| Formula | Symmetry | Functional | Remark | Result |
|---|---|---|---|---|
| As$_3$Ni$_2$Ti$_4$ | Amm2 | r2SCAN | - | theoretical band gap 0.0 eV |
| a-Si-S-Ge (33 at.% S and 28 at.% Ge, balance Si) | - | r²SCAN with HSE06's shift | a learned potential made the glass | n at 1550 nm 3.202 |
| EuFe$_4$Sb$_{12}$ | Im$\bar{3}$ | r2SCAN | - | E$_f$ -0.1 eV/atom |
| ordered Mg$_{0.75}$Cd$_{0.25}$Te$_{0.9375}$S$_{0.0625}$ | R3m | HSEsol | - | theoretical band gap 2.6 eV |